First-principles data

Q: What does MACE-MPA-0 (machine-learned potential) give for UAuC2 (P4/nmm)?
A: The volume of the conventional unit cell is 115.3 Å³, the number of atoms in the cell is 8 and the volume per atom is 14.42 Å³.

Task: estimate the optPBE-vdW result for TiSnTaS6 (P3m1).
Answer: unit cell volume (9 atoms) 193.5 Å³

Q: What does PBEsol give for NiPd (P-6m2)?
A: The unit cell volume (Z = 1) is 25.50 Å³.

Q: What does r2SCAN give for AgCu2GaS4 (I-42m)?
A: The cell volume (16 atoms) is 307.9 Å³.

Task: estimate the r2SCAN result for BaCu2P4 (Fddd).
Answer: volume of the conventional unit cell (Z = 8) 1180 Å³

Q: What does PET-OMat-S (machine-learned potential) give for Pt4SiGe3 (Pm)?
A: The unit-cell volume is 131.6 Å³ and the number of formula units Z is 1.

Q: What does r2SCAN give for Ga2AlAsN2 (P3m1)?
A: The conventional cell volume is 86.32 Å³, the number of atoms in the cell is 6 and the volume per atom is 14.39 Å³.

Q: What does LDA give for B1 InAs?
A: The cell volume V (Z = 4) is 177.1 Å³.

Q: What does r2SCAN+rVV10 give for Cs8As2Te (Immm)?
A: The cell volume is 991.3 Å³ and the number of atoms in the cell is 22.

Q: What does PBEsol give for Pb4SnSeTe4 (R-3m)?
A: The cell volume (hexagonal axes) is 956.7 Å³ and the number of formula units Z is 3.

Task: estimate the HSE06 result for B4NP2Sb (P3m1).
Answer: conventional cell volume (Z = 1) 93.68 Å³

Q: What does r2SCAN+rVV10 give for Nd2B2C2TeSe (Aea2)?
A: The cell volume is 548.5 Å³ and the number of formula units Z is 4.

Q: What does PBEsol give for ZnSF (C2)?
A: The volume of the conventional unit cell is 239.8 Å³, the number of formula units Z is 4 and the volume per atom is 19.99 Å³.

Q: What does r2SCAN+rVV10 give for Ba3Au3Zn (Cmcm)?
A: The unit cell volume is 834.7 Å³ and the number of formula units Z is 4.

Task: estimate the r2SCAN+rVV10 result for RbCuZrS3 (Cmcm).
Answer: volume of the unit cell (Z = 4) 533.0 Å³ and volume per atom 22.21 Å³

Task: estimate the r2SCAN result for Sc5Pt2Sb (I4/mcm).
Answer: cell volume V 674.9 Å³, number of formula units Z 4 and volume per atom 21.09 Å³

Q: What does r2SCAN give for Sr2Cu2O5 (Pbam)?
A: The unit cell volume (Z = 2) is 220.8 Å³.

Q: What does vdW-DF3-opt1 give for Al3GaS4Se2 (Cm)?
A: The cell volume is 478.2 Å³, the number of formula units Z is 2 and the volume per atom is 23.91 Å³.

Task: estimate the PET-OMAD-S+D3(BJ) (machine-learned potential) result for SnGeSSe3 (P21/m) (remark: doubtful: it relaxed to a cell whose proportions differ from the given one's by over 8%).
Answer: unit-cell volume 256.8 Å³ and number of formula units Z 2

Q: What does PET-OMAD-S (machine-learned potential) give for SnGeSeTe (R3m)?
A: The volume of the unit cell (hexagonal axes, 12 atoms) is 316.1 Å³ and the volume per atom is 26.34 Å³.

Task: estimate the r2SCAN result for Li2MnCrO4 (C2/m).
Answer: volume of the conventional unit cell 143.0 Å³ and number of atoms in the cell 16

Q: What does HISS give for Re3Si (Pm-3n)?
A: The conventional cell volume is 110.8 Å³ and the number of atoms in the cell is 8.

Task: estimate the LDA result for Sr2Sn (Fm-3m).
Answer: volume of the conventional unit cell (12 atoms) 476.4 Å³

Task: estimate the r2SCAN result for Cs2SnTeO6 (R3).
Answer: volume of the conventional unit cell (hexagonal axes, Z = 3) 593.5 Å³ and volume per atom 19.78 Å³